DFT results

formula  space group  theory  result
KCdAlAs2  I-4m2  r²SCAN  volume of the conventional unit cell (Z = 2) 259.8 Å³
hexagonal Hf5 Ti1 Zr3  #189  OFR2  volume of the conventional unit cell 191.3 Å³; number of atoms in the cell 9
monoclinic Al2 Mo2 Ta1 W3  #5  GGA-PBEsol  volume of the conventional unit cell (Z = 2) 246.4 Å³; volume per atom 15.40 Å³
Dy4Sb3  I-43d  r²SCAN  volume of the conventional unit cell 768.0 Å³; number of atoms in the cell 28
AlB2-type WB2  P6/mmm  N12  volume of the conventional unit cell (Z = 1) 26.48 Å³
monoclinic Co1 I2  #12  rVV10  volume of the conventional unit cell (12 atoms) 340.9 Å³
tetragonal Ga2 Ir3 Zn1  #123  HSE12s  volume of the conventional unit cell (Z = 1) 81.50 Å³
PtPdTe4  P21/c  SevenNet-l3i5 (machine-learned potential)  volume of the conventional unit cell 301.7 Å³; number of formula units Z 2
Ti2GaB6  R-3m  GGA-PBEsol  volume of the conventional unit cell (hexagonal axes, 27 atoms) 232.0 Å³
Sr2MnHfO6  I4/m  r²SCAN+U  volume of the conventional unit cell (Z = 2) 245.4 Å³; volume per atom 12.27 Å³
tetragonal Ba2 O6 Sc1 Ta1  #123  GGA-PBEsol  volume of the conventional unit cell (10 atoms) 137.7 Å³
hexagonal Al3 Ga3 La2 Pt4  #191  GGA-PBEsol  volume of the conventional unit cell 218.0 Å³; number of formula units Z 1